Computed values

CuC2NH2Br [P-1, triclinic] by r2SCAN+rVV10 -> formation energy relative to the convex hull 209 meV atom⁻¹, cohesive energy (E_coh) 4.46 eV/atom, D_calc 3.29 g/cc
Ba3LaS4 [P2/c] by r2SCAN+rVV10 -> nearest-neighbour La–S distance 2.97 angstrom, nearest-neighbour Ba–S distance 3.10 angstrom
Hf1 O4 Si1 [I41/amd, tetragonal], hafnium-site lanthanum (La_Hf) by DFT-HSE06 (remark: shallow levels aren't counted) -> max. stable charge state 1 e, lower limit of the stable charge-state range -1 e
a-Si40N40O20, silicon-site titanium (Ti_Si) by DFT-HSE06 (remark: this method missed its lab check in oxides; a learned potential made the glass) -> standard deviation of the site distribution of vertical levels for the 0 to -1 transition, referenced to the valence band top 0.47 eV, standard deviation of the site distribution of vertical levels for the -1 to 0 transition, referenced to the valence band top 0.58 eV, standard deviation of the site distribution of vertical levels for the -2 to -1 transition, referenced to the valence band top 0.61 eV
interface of In0.3125Al0.6875As0.3125P0.6875 with AlAs, strained to GaAs (110) by HSE06 + SOC -> valence-band edge of In0.3125Al0.6875As0.3125P0.6875 above that of AlAs -0.118 eV, calculated bandgap of In0.3125Al0.6875As0.3125P0.6875 2.044 eV, calculated bandgap of AlAs 1.969 eV
Pt3AgZn4 intermetallic [Pmmm, orthorhombic] by DFT-r2SCAN -> mean net atomic charge of Pt from Bader analysis -0.76 e, mean net atomic charge of Ag from Bader analysis -0.14 e, mean net atomic charge of Zn from Bader analysis 0.60 e
C26H18Cl6N2O2 [P-1] by r2SCAN+rVV10 -> principal EFG component V_zz at the O site 13.5 ×10²¹ V/m², O-site field-gradient asymmetry parameter 0.10, O quadrupolar coupling magnitude 8.37 MHz, highest zero-field quadrupole resonance frequency of the O nuclei 2.51 MHz, principal EFG component V_zz at the N site -7.79 ×10²¹ V/m², N-site field-gradient asymmetry parameter 0.03
Y3CoGa3Si2 [P-62m] by DFT-r2SCAN -> B_0 92 GPa